Simulation summary

Q: What does HSE06 give for NbAsO4 (P-1)?
A: The calculated monolayer band gap is 4.22 eV.

Task: estimate the HSE06 result for SnSiS3 (P2_1/c).
Answer: calculated monolayer band gap 2.95 eV

Task: estimate the HSE06 result for V4S9Br4 (P4/nmm).
Answer: calculated monolayer band gap 1.66 eV

Q: What does r2SCAN+rVV10 give for GeSi2H (P-3m1)?
A: The calculated monolayer band gap is 0.91 eV and the calculated smallest direct gap of the isolated layer is 1.07 eV.